First-principles data

crystal	space group	expt.	method	remark	result
amorphous Al0.49Hf0.38Zr0.13O1.755	-	-	r²SCAN+rVV10	a learned potential made the glass	density 6.340 g/cm³; Young's modulus 149.257 GPa; mean coordination of the cations 5.575; mean bond length 1.990 Å; formation energy -3.482 eV/atom
Cr2(PO4)3	R-3	-	r²SCAN+U	-	density 3.09 g/cm³
HfMn3	P3m1	-	r2SCAN	-	density 9.16 g/cm³; energy above competing phases 36 meV/atom; cohesive energy 4.12 eV/atom; states at Fermi level 0.57 per eV per atom
amorphous Ge13Sb5Se82	-	-	r²SCAN+rVV10	a learned potential made the glass	density 4.356 g/cm³; Young's modulus 12.903 GPa; mean coordination 2.314; mean bond length 2.407 Å; formation energy -0.057 eV/atom
Ba2HoNbO6	Fm-3m	-	r²SCAN0	-	density 7.06 g/cm³; energy above competing phases -76 meV/atom
MgGa3	Pm-3m	-	r2SCAN	-	density 5.46 g/cm³; energy above competing phases 79 meV/atom; cohesive energy 2.60 eV/atom; states at Fermi level 0.30 per eV per atom
Bi2Fe4O9	Pbam	density 6.51 g/cm³ (orthorhombic, ceramic)	r²SCAN+U	-	density 6.36 g/cm³; energy above competing phases 0 meV/atom
Ni8Be8H	P4/mmm	-	r2SCAN	-	density 6.34 g/cm³; cohesive energy 4.50 eV/atom; states at Fermi level 0.295 per eV per atom